DFT results

Formula & Symmetry & Functional & Result \\
\hline
TiNiAl & Imma & r2SCAN & conventional cell volume (Z = 4) 165.6 Å³ \\
In4 Si1 & P2_1/m & r2SCAN & unit cell volume (80 atoms) 2062 Å³; volume per atom 25.77 Å³ \\
Mg1 Ti35 & P-6m2 & LDA & unit cell volume (36 atoms) 582.1 Å³ \\
MgLaYAl & F-43m & MACE-MPA-0 (machine-learned potential) & volume of the unit cell (16 atoms) 431.6 Å³ \\
In3 N4 Sc1 & Pm-3m & LDA & conventional cell volume (8 atoms) 97.21 Å³ \\
NiAs-type RhBi & - & CHGNet 0.3.0 (machine-learned potential) & unit cell volume 86.10 Å³; number of atoms in the cell 4; volume per atom 21.53 Å³ \\
Ag3Rh3Co6Al4 & Cm & PET-OMat-S (machine-learned potential) & unit cell volume (Z = 2) 432.3 Å³ \\
Co2NiGa8 & Cmmm & r2SCAN & unit cell volume 343.4 Å³; number of formula units Z 2 \\
Mg1 O2 Zn1 & R3m & PET-OMAD-S (machine-learned potential) & conventional cell volume (hexagonal axes) 285.2 Å³; number of formula units Z 6 \\
Ni1 Ru1 Si2 & P2_1 & r2SCAN & conventional cell volume (8 atoms) 96.13 Å³ \\
B2 C1 Si1 Zn1 & Pmn2_1 & CHGNet 0.3.0 (machine-learned potential) & cell volume V 130.3 Å³; number of atoms in the cell 10 \\
C2H3AuClN & P2_1/m & r²SCAN+rVV10 & unit cell volume (16 atoms) 213.6 Å³ \\